Calculated properties

With r²SCAN+rVV10, we obtain for monoclinic Ba<sub>8</sub>N<sub>2</sub>S [C2/m, #12] an E<sub>coh</sub> of 3.51 eV atom⁻¹ and a crystallographic density D<sub>x</sub> of 3.39 g/cm³.
With r²SCAN+rVV10, we obtain for monoclinic NpGeI<sub>6</sub> [C2/m, #12] an E<sub>coh</sub> of 2.99 eV atom⁻¹, a crystallographic density D<sub>x</sub> of 5.48 g/cm³ and an E<sub>form</sub> (SOC) of -0.770 eV atom⁻¹.
With AFQMC, we obtain for monoclinic CaSF [C2/m, #12] an E<sub>coh</sub> of 4.648 eV atom⁻¹.
Calculations on orthorhombic Ce<sub>2</sub>NiPuS<sub>5</sub> [Cmc2<sub>1</sub>, #36] with r²SCAN yield an E<sub>coh</sub> of 5.36 eV atom⁻¹, a crystallographic density D<sub>x</sub> of 6.37 g/cm³ and an E<sub>form</sub> (SOC) of -1.957 eV atom⁻¹.
With r²SCAN+rVV10, we obtain for LiPuI4 [P2/m] an E<sub>coh</sub> of 3.24 eV atom⁻¹, a crystallographic density D<sub>x</sub> of 5.52 g/cm³ and an E<sub>form</sub> (SOC) of -1.354 eV atom⁻¹.
Calculations on Ca6TeS4 [Cmcm] with r²SCAN+rVV10 yield an E<sub>coh</sub> of 4.63 eV atom⁻¹, a crystallographic density D<sub>x</sub> of 2.96 g/cm³ and an E<sub>form</sub> (SOC) of -2.072 eV atom⁻¹.
With r²SCAN, we obtain for Sr5Ca3 [P4/mmm] an E<sub>coh</sub> of 1.88 eV atom⁻¹ and a crystallographic density D<sub>x</sub> of 2.25 g/cm³.
With r²SCAN+rVV10, we obtain for K2Cu2NpTe4 [C2/m] an E<sub>coh</sub> of 3.69 eV atom⁻¹, a crystallographic density D<sub>x</sub> of 5.93 g/cm³ and an E<sub>form</sub> (SOC) of -0.894 eV atom⁻¹.
Calculations on tetragonal VCr<sub>5</sub>Ga<sub>2</sub> [P-4m2, #115] with r²SCAN yield an E<sub>coh</sub> of 3.42 eV atom⁻¹ and a crystallographic density D<sub>x</sub> of 7.74 g/cm³.
With r²SCAN, we obtain for monoclinic Ba<sub>2</sub>Sr<sub>5</sub>Ca<sub>4</sub> [C2/m, #12] an E<sub>coh</sub> of 1.91 eV atom⁻¹ and a crystallographic density D<sub>x</sub> of 2.51 g/cm³.
With r²SCAN, we obtain for rhombohedral BaSr<sub>6</sub>Ca<sub>8</sub> [R-3, #148] an E<sub>coh</sub> of 1.95 eV atom⁻¹ and a crystallographic density D<sub>x</sub> of 2.17 g/cm³.
With r²SCAN, we obtain for monoclinic BaSr<sub>8</sub>Ca<sub>2</sub> [C2/m, #12] an E<sub>coh</sub> of 1.77 eV atom⁻¹ and a crystallographic density D<sub>x</sub> of 2.46 g/cm³.